{"formula": "tetragonal LiHg₂AlSe₄", "sg": "I-4, No. 82", "xc": "SevenNet-l3i5 (machine-learned potential)", "bulk elastic modulus [GPa]": 36}